Simulation summary

Compound, Space group, Method, Result
La2Pt3Ge4Si, P-4m2, r2SCAN meta-GGA, Ge 4s electron count per atom (filled states) 1.4; band center ε_4s − E_F of occupied Ge states -9.13 eV; Ge 4p electron count per atom (filled states) 2.7; band center ε_4p − E_F of occupied Ge states -3.90 eV; Si 3p electron count per atom (filled states) 2.5; band center ε_3p − E_F of occupied Si states -4.35 eV
Br2 Hg3 Po2, #199, r2SCAN+rVV10, Hg 5d electron count per atom (filled states) 9.9; occupied Hg 5d band center relative to the valence band maximum -5.91 eV; Po 6p electron count per atom (filled states) 4.4; occupied Po 6p band center relative to the valence band maximum -1.72 eV; Br 4p electron count per atom (filled states) 5.7; occupied Br 4p band center relative to the valence band maximum -1.34 eV
Ag3 La1 Si2, #12, r2SCAN meta-GGA, La 5d electron count per atom (filled states) 2.2; band center ε_5d − E_F of occupied La states -2.35 eV; La 4f electron count per atom (filled states) 0.2; band center ε_4f − E_F of occupied La states -1.68 eV; Ag 4d electron count per atom (filled states) 9.8; band center ε_4d − E_F of occupied Ag states -5.16 eV
Br5 K2 U1, #62, r2SCAN+U, K 3p electron count per atom (filled states) 6.0; occupied K 3p band center relative to the valence band maximum -13.90 eV; U 6d electron count per atom (filled states) 1.7; U 5f electron count per atom (filled states) 3.2; occupied U 5f band center relative to the valence band maximum -0.14 eV; Br 4p electron count per atom (filled states) 5.5
Hf1 Nb14 Ta1, #65, r2SCAN meta-GGA, Hf 5d electron count per atom (filled states) 3.0; band center ε_5d − E_F of occupied Hf states -1.65 eV; Ta 5d electron count per atom (filled states) 3.9; band center ε_5d − E_F of occupied Ta states -1.61 eV; Nb 4d electron count per atom (filled states) 4.2; band center ε_4d − E_F of occupied Nb states -1.63 eV
Ge1 Rh1 V1, #129, r2SCAN meta-GGA, V 3d electron count per atom (filled states) 4.0; band center ε_3d − E_F of occupied V states -2.12 eV; Rh 4d electron count per atom (filled states) 8.4; band center ε_4d − E_F of occupied Rh states -3.12 eV; Ge 4s electron count per atom (filled states) 1.4; band center ε_4s − E_F of occupied Ge states -10.02 eV
Ga1 Ge1 La1 Sr1, #38, r2SCAN meta-GGA, La 5d electron count per atom (filled states) 2.1; band center ε_5d − E_F of occupied La states -1.77 eV; La 4f electron count per atom (filled states) 0.1; band center ε_4f − E_F of occupied La states -1.38 eV; Ga 4s electron count per atom (filled states) 1.3; band center ε_4s − E_F of occupied Ga states -5.86 eV
Cs1 F6 Na1 Sn1, #149, r2SCAN meta-GGA, F 2p electron count per atom (filled states) 5.7; occupied F 2p band center relative to the valence band maximum -0.89 eV